TlMnF₄ in C2/c, no. 15 by r2SCAN+U → electron effective mass mn* (density of states) 6.4 m_0, effective density of states in the conduction band at 300 K 4e+20 cm⁻³, energy separation to the next conduction band of the same spin 0.08 eV, ΔE from CBM to opposite-spin CBM 1.89 eV, valence-band hole effective mass 4.4 m_0, hole density-of-states effective mass 3.5 m_0
C₉H₁₃NO₂S in P2₁, no. 4 by r2SCAN+rVV10 → electron effective mass mn* (density of states) 6.7 m_0, effective density of states in the conduction band at 300 K 4.3e+20 cm⁻³, energy distance from the lowest conduction band to the next 0.00 eV, valence-band hole effective mass 14 m_0, hole density-of-states effective mass 8.9 m_0, effective density of states in the valence band at 300 K 6.6e+20 cm⁻³
Rb4AgF5 in I4 by r2SCAN meta-GGA → electron effective mass mn* (density of states) 0.58 m_0, effective density of states in the conduction band at 300 K 1.1e+19 cm⁻³, energy distance from the lowest conduction band to the next 3.36 eV, hole density-of-states effective mass 36 m_0, effective density of states in the valence band at 300 K 5.5e+21 cm⁻³, energy separation ΔE to the next valence band 0.06 eV
RbIn₂AcBr₆ in R3, no. 146 by r2SCAN+rVV10 → electron effective mass mn* (density of states) 3.5 m_0, effective density of states in the conduction band at 300 K 1.7e+20 cm⁻³, energy distance from the lowest conduction band to the next 0.15 eV, valence-band hole effective mass 3.4 m_0, hole density-of-states effective mass 5.2 m_0, effective density of states in the valence band at 300 K 3e+20 cm⁻³
Cs₂GeOSeS in C2/m, no. 12 by r2SCAN+rVV10 → electron effective mass mn* (density of states) 0.47 m_0, effective density of states in the conduction band at 300 K 8.1e+18 cm⁻³, energy distance from the lowest conduction band to the next 0.97 eV, valence-band hole effective mass 1.6 m_0, hole density-of-states effective mass 2.3 m_0, effective density of states in the valence band at 300 K 8.6e+19 cm⁻³
Sb2O(SO4)2 in P41212 by r2SCAN meta-GGA → electron effective mass mn* (density of states) 7.3 m_0, effective density of states in the conduction band at 300 K 5e+20 cm⁻³, energy distance from the lowest conduction band to the next 0.00 eV, valence-band hole effective mass 2.5 m_0, hole density-of-states effective mass 2.4 m_0, effective density of states in the valence band at 300 K 9.1e+19 cm⁻³
Li2ZnRhF8 in Cmmm by r2SCAN meta-GGA → electron effective mass mn* (density of states) 18 m_0, effective density of states in the conduction band at 300 K 1.9e+21 cm⁻³, energy separation to the next conduction band of the same spin 2.30 eV, ΔE from CBM to opposite-spin CBM 2.03 eV, valence-band hole effective mass 5.9 m_0, hole density-of-states effective mass 5.8 m_0
CaCuCrS₃ in P2₁/m, no. 11 by r2SCAN meta-GGA → electron effective mass mn* (density of states) 4.4 m_0, effective density of states in the conduction band at 300 K 2.4e+20 cm⁻³, energy separation to the next conduction band of the same spin 0.01 eV, valence-band hole effective mass 1.1 m_0, hole density-of-states effective mass 3.2 m_0, effective density of states in the valence band at 300 K 1.4e+20 cm⁻³
Rb2Ac2NpS6 in C2/m by r2SCAN+rVV10 → electron effective mass mn* (density of states) 8.5 m_0, effective density of states in the conduction band at 300 K 6.2e+20 cm⁻³, energy separation to the next conduction band of the same spin 0.00 eV, ΔE from CBM to opposite-spin CBM 0.62 eV, valence-band hole effective mass 5.8 m_0, hole density-of-states effective mass 6.1 m_0
Rb₂KInF₆ in I4/m, no. 87 by r2SCAN meta-GGA → electron effective mass mn* (density of states) 0.57 m_0, effective density of states in the conduction band at 300 K 1.1e+19 cm⁻³, energy distance from the lowest conduction band to the next 3.23 eV, valence-band hole effective mass 6.9 m_0, hole density-of-states effective mass 26 m_0, effective density of states in the valence band at 300 K 3.4e+21 cm⁻³
C₁₂H₁₂NO₂P in P2₁, no. 4 by r2SCAN+rVV10 → electron effective mass mn* (density of states) 11 m_0, effective density of states in the conduction band at 300 K 8.7e+20 cm⁻³, energy distance from the lowest conduction band to the next 0.00 eV, valence-band hole effective mass 6.4 m_0, hole density-of-states effective mass 13 m_0, effective density of states in the valence band at 300 K 1.2e+21 cm⁻³
Ca3CoRhO6 in P-1 by r2SCAN+U → electron effective mass mn* (density of states) 10 m_0, effective density of states in the conduction band at 300 K 8.5e+20 cm⁻³, energy separation to the next conduction band of the same spin 0.00 eV, valence-band hole effective mass 7.2 m_0, hole density-of-states effective mass 5.1 m_0, effective density of states in the valence band at 300 K 2.9e+20 cm⁻³
SrLa₃Ti₄O₁₂ in P1, no. 1 by r2SCAN+U → electron effective mass mn* (density of states) 2.3 m_0, effective density of states in the conduction band at 300 K 8.6e+19 cm⁻³, energy separation to the next conduction band of the same spin 0.05 eV, valence-band hole effective mass 6.5 m_0, hole density-of-states effective mass 11 m_0, effective density of states in the valence band at 300 K 8.7e+20 cm⁻³
Ga₂₃O₂₇N₅ in P1, no. 1 by r2SCAN meta-GGA → electron effective mass mn* (density of states) 0.26 m_0, effective density of states in the conduction band at 300 K 3.3e+18 cm⁻³, energy distance from the lowest conduction band to the next 0.70 eV, valence-band hole effective mass 1.0 m_0, hole density-of-states effective mass 2.8 m_0, effective density of states in the valence band at 300 K 1.2e+20 cm⁻³
SrGaAlS₄ in P4/nbm, no. 125 by r2SCAN meta-GGA → electron effective mass mn* (density of states) 0.43 m_0, effective density of states in the conduction band at 300 K 7e+18 cm⁻³, energy distance from the lowest conduction band to the next 1.92 eV, valence-band hole effective mass 1.0 m_0, hole density-of-states effective mass 3.8 m_0, effective density of states in the valence band at 300 K 1.8e+20 cm⁻³
C₁₂H₈MnN₂Se₃Sn in P-1, no. 2 by r2SCAN+rVV10 → electron effective mass mn* (density of states) 7.2 m_0, effective density of states in the conduction band at 300 K 4.9e+20 cm⁻³, energy separation to the next conduction band of the same spin 0.13 eV, valence-band hole effective mass 30 m_0, hole density-of-states effective mass 10 m_0, effective density of states in the valence band at 300 K 7.9e+20 cm⁻³
calcite-type chromium orthoborate by r2SCAN+U → electron effective mass mn* (density of states) 3.2 m_0, effective density of states in the conduction band at 300 K 1.4e+20 cm⁻³, energy separation to the next conduction band of the same spin 0.35 eV, ΔE from CBM to opposite-spin CBM 0.66 eV, valence-band hole effective mass 2.4 m_0, hole density-of-states effective mass 4.9 m_0
Ga₄V₂O₉ in P-3c1, no. 165 by r2SCAN+U → electron effective mass mn* (density of states) 2.5 m_0, effective density of states in the conduction band at 300 K 9.7e+19 cm⁻³, energy separation to the next conduction band of the same spin 0.00 eV, valence-band hole effective mass 4.2 m_0, hole density-of-states effective mass 5.9 m_0, effective density of states in the valence band at 300 K 3.6e+20 cm⁻³
Na₂Tl₃GaBr₆ in C2/m, no. 12 by r2SCAN+rVV10 → electron effective mass mn* (density of states) 0.66 m_0, effective density of states in the conduction band at 300 K 1.3e+19 cm⁻³, energy distance from the lowest conduction band to the next 0.26 eV, valence-band hole effective mass 0.56 m_0, hole density-of-states effective mass 1.1 m_0, effective density of states in the valence band at 300 K 3e+19 cm⁻³
ordered Rb₁.₅Li₀.₅Se in Ibam, no. 72 by r2SCAN+rVV10 → electron effective mass mn* (density of states) 0.32 m_0, effective density of states in the conduction band at 300 K 4.5e+18 cm⁻³, energy distance from the lowest conduction band to the next 1.39 eV, valence-band hole effective mass 2.6 m_0, hole density-of-states effective mass 6.4 m_0, effective density of states in the valence band at 300 K 4e+20 cm⁻³
YCuSnSe₃ in P2₁/m, no. 11 by r2SCAN+rVV10 → electron effective mass mn* (density of states) 1.2 m_0, effective density of states in the conduction band at 300 K 3.2e+19 cm⁻³, energy distance from the lowest conduction band to the next 0.00 eV, valence-band hole effective mass 1.6 m_0, hole density-of-states effective mass 3.6 m_0, effective density of states in the valence band at 300 K 1.7e+20 cm⁻³
NaCo2F5 in Cmcm by r2SCAN+U → electron effective mass mn* (density of states) 25 m_0, effective density of states in the conduction band at 300 K 3.1e+21 cm⁻³, energy separation to the next conduction band of the same spin 0.00 eV, hole density-of-states effective mass 44 m_0, effective density of states in the valence band at 300 K 7.2e+21 cm⁻³, ΔE to next VB (same spin) 0.00 eV
Mg3NiO4 in Pm-3m by r2SCAN+U → electron effective mass mn* (density of states) 3.3 m_0, effective density of states in the conduction band at 300 K 1.5e+20 cm⁻³, energy separation to the next conduction band of the same spin 0.63 eV, valence-band hole effective mass 1.6 m_0, hole density-of-states effective mass 12 m_0, effective density of states in the valence band at 300 K 1.1e+21 cm⁻³
MgCr₃(SO₄)₃(SeO₄)₃ in P1, no. 1 by r2SCAN+U → electron effective mass mn* (density of states) 4.1 m_0, effective density of states in the conduction band at 300 K 2.1e+20 cm⁻³, energy separation to the next conduction band of the same spin 2.37 eV, ΔE from CBM to opposite-spin CBM 2.45 eV, valence-band hole effective mass 20 m_0, hole density-of-states effective mass 10 m_0